Task: estimate the SevenNet-l3i5 (machine-learned potential) result for Ni3AuCu2Sn2 (Amm2) (+1% uniaxial strain along [001]).
Answer: total energy per atom referenced to zero strain 0.328 meV per atom and uniaxial stress (+ tensile, − compressive) 0.724 GPa

Q: What does r²SCAN give for ordered SrCuSb0.5P0.5 (P-6m2)?
A: The minimum Cu–P interatomic distance is 2.50 Å, the minimum Cu–Sb interatomic distance is 2.50 Å and the minimum Sr–Cu interatomic distance is 3.24 Å.

Task: estimate the r²SCAN result for delafossite CuGaO2 (R-3m).
Answer: static k value 9.8

Task: estimate the r²SCAN result for Ti6TaPd9 (Fmmm).
Answer: incompressibility 170 GPa

Task: estimate the r²SCAN result for Y2Co5Ni12 (R-3m).
Answer: principal EFG component V_zz at the Y site 3.21 ×10²¹ V/m² and η_Q(Y) 0.00

Q: What does r²SCAN give for RbCuPdF5 (Pnma)?
A: The net magnetization is 0.00 μ_B/atom.

Q: What does r2SCAN shifted to the HSE06 gap give for Ca13Y6F43 (R3)?
A: The n(0) is 1.59, the clamped-ion dielectric permittivity ε(∞) is 2.53, the refractive index at 589 nm is 1.68, the Δn(λ → ∞) is 0.041, the birefringence (λ = 589 nm) is 0.078 and the direct absorption edge (α = 1 μm⁻¹) is 2.42 eV.

Q: What does GGA-PBEsol give for chalcopyrite AuInTe2?
A: The mean atomic volume is 32.6 Å³/atom.